Simulation summary

| compound | symmetry | method | result |
|---|---|---|---|
| Nd4CuTe3 | Pm-3m | r²SCAN | unit cell volume (8 atoms) 248.6 Å³ |
| stannite Ag2CdGeSe4 | - | r²SCAN+rVV10 | unit cell volume 415.8 Å³; number of formula units Z 2 |
| monoclinic La-Hg-Ag compound La8Hg2Ag | C2/m, No. 12 | PBEsol | unit cell volume 669.9 Å³; number of atoms in the cell 22 |
| orthorhombic NbCr2C2N | Amm2, No. 38 | rMS-RPBEl | unit cell volume (Z = 2) 110.4 Å³ |
| triclinic copper tungsten oxide (CuW2O6) | P-1, No. 2 | r²SCAN | unit cell volume 967.7 Å³; number of formula units Z 8 |
| orthorhombic iron arsenide (Fe2As) | Amm2, No. 38 | r²SCAN | unit cell volume 240.3 Å³; number of formula units Z 6 |
| orthorhombic yttrium scandium nitride (YSc2N3) | Cmcm, No. 63 | PET-OMat-S (machine-learned potential) | unit cell volume (24 atoms) 355.9 Å³; volume per atom 14.83 Å³ |
| rhombohedral potassium bismuth vanadium chloride (K4BiVCl12) | R-3m, No. 166 | PBEsol | unit cell volume (hexagonal axes, Z = 3) 1471 Å³ |
| BeGeN2 | Cmmm | HSE06 | unit cell volume (16 atoms) 151.7 Å³ |
| monoclinic sodium iridium fluoride (NaIrF6) | C2/m, No. 12 | r²SCAN | unit cell volume (Z = 2) 256.0 Å³ |
| In4N3P | Pm | GFN1-xTB (tight binding) | unit cell volume 156.9 Å³; number of formula units Z 1; volume per atom 19.61 Å³ |
| rhombohedral Ba7Sn(BO3)6 | R-3, No. 148 | r²SCAN | unit cell volume (hexagonal axes) 1429 Å³; number of atoms in the cell 96 |